Computed values

| compound | symmetry | method | volume per atom [Å3/atom] |
|---|---|---|---|
| monoclinic Tl3NdPm2Te6 | C2/m, #12 | r2SCAN+rVV10 | 35.6 |
| monoclinic NiCu6 | C2/m, #12 | PBEsol | 11.1 |